Simulation summary

BaHgSe2 [Pmc2_1, #26], Hg antisite on the Ba site, Wyckoff site 2a, x = 0, y = 0.39, z = 0.32 | r2SCAN+rVV10 with HSE06 band edges | E_ZPL (electron capture, initial charge +2) 1.07 eV | classical nonradiative multiphonon (NMP) barrier for electron capture in charge state +2 0.00 eV